Computed values

At the r2SCAN+rVV10 level, P42/mnm RuO2(110) on P4/nmm Ba2OTe(001) shows a shortest distance across of 2.45 Å and an interface dipole of 1.84 eV.
According to r2SCAN+rVV10, Pnnm nickel diantimonide (010) grown on Fm$\bar{3}$m ceria(110) has a shortest distance across of 2.09 Å and an interface dipole of 1.27 eV.
At the r2SCAN+rVV10 level, I41md TaP(001) on Fd-3m TiW(100) [bcc (100)] shows a shortest distance across of 2.72 Å.
According to r2SCAN+rVV10, Pa-3 PdSb2(100) on I4/mmm K2UO4(001) has a shortest distance across of 3.08 Å and an interface dipole of 0.87 eV.